Fd-3m La2Zr2O7(110) on F-43m GaAs(110)
functional: r²SCAN+rVV10 with HSE06 band edges
VBO (La2Zr2O7 − GaAs): -3.31 eV
CBO (La2Zr2O7 − GaAs): 0.93 eV

Cu2ZnSiS4(010) with a MgTe(10-10) overlayer
functional: r²SCAN+rVV10 with HSE06 band edges
VBO (MgTe − Cu2ZnSiS4): 0.15 eV
CBO (MgTe − Cu2ZnSiS4): 0.56 eV

HgCdTe2(001) [zincblende (100)] with a CuNbO3(110) overlayer
functional: r²SCAN+rVV10 with HSE06 band edges
VBO (CuNbO3 − HgCdTe2): -1.39 eV
CBO (CuNbO3 − HgCdTe2): 0.42 eV

SiC(110) [F-43m] with a RbHgF3(110) overlayer
functional: r²SCAN+rVV10 with HSE06 band edges
VBO (RbHgF3 − SiC): -1.40 eV
CBO (RbHgF3 − SiC): -1.40 eV

HoAuSn(110) with a NaF(100) overlayer
functional: r²SCAN+rVV10 with HSE06 band edges
remark: 4f levels left out
VBO (NaF − HoAuSn): -6.98 eV
CBO (NaF − HoAuSn): 1.82 eV

SnF4(001) with a Sr2Nb2O7(010) overlayer
functional: r²SCAN+rVV10 with HSE06 band edges
VBO (Sr2Nb2O7 − SnF4): 4.80 eV
CBO (Sr2Nb2O7 − SnF4): 3.31 eV

BaZnOS(001) with a Cu2CdSiSe4(010) overlayer
functional: r²SCAN+rVV10 with HSE06 band edges
VBO (Cu2CdSiSe4 − BaZnOS): -0.08 eV
CBO (Cu2CdSiSe4 − BaZnOS): -1.88 eV

P3121 Te(10-10) on Amm2 BaTiO3(100)
functional: r²SCAN+rVV10 with HSE06 band edges
VBO (Te − BaTiO3): 1.34 eV
CBO (Te − BaTiO3): -1.77 eV